formula	space group	method	change in cohesive energy on going from DFT to diffusion QMC [eV atom⁻¹]
Si2OI6	R-3	diffusion Monte Carlo on cohesion (with LDA's fixed nodes, against r2SCAN)	0.06
Ba2MgC6O6N6	R-3, rhombohedral	diffusion Monte Carlo on cohesion (with LDA's fixed nodes, against r2SCAN)	-0.08